Y$_{2}$Sc$_{4}$Ge$_{3}$O$_{2}$ (I4/mmm) / r2SCAN / energy of formation: -1.83 eV/atom
SrLaNiRuO$_{6}$ (Pc) / PBEsol+DMFT at 600 K / magnetic ions' share of the states at the poorer edge of the gap by DMFT, taken as 0 if there is no gap or a wide band sets it: 42 %